Simulation summary

r²SCAN predicts that Hg3Zn3OTe5 (P3m1) has a volume of the unit cell (Z = 1) of 349.1 Å³.